At the LDA level, the (110) surface of Co1 Pt3 in P4/mmm (t$_{film}$ = 7.7 Å) shows a spin polarization P close to the Fermi level of -29.71 % and a highest spin moment of any atom of 1.992 μ_B.
At the r2SCAN level, C1 Co1 Fe2 Y1 in P4/mmm shows a spin polarization P close to the Fermi level of -72.87 % and a highest spin moment of any atom of 2.580 μ_B.
At the r2SCAN level, $\mathrm{Fe_{Ru}}$ (site 3 of 6) in Al5 Cu2 Ni1 Ru6 in P4mm (with 16.7% iron) (remark: doubtful) shows a spin polarization P close to the Fermi level of -23.62 %.
According to HSE06, the (10$\bar{1}$0) surface of Br1 Eu2 P1 in R$\bar{3}$m (t$_{film}$ = 3.6 Å) has a spin polarization P close to the Fermi level of 77.46 % and a highest spin moment of any atom of 6.992 μ_B.
At the HSE06 level, Co1 Rh2 Ti3 in P4/mmm (remark: doubtful) shows a spin polarization P close to the Fermi level of 18.71 %.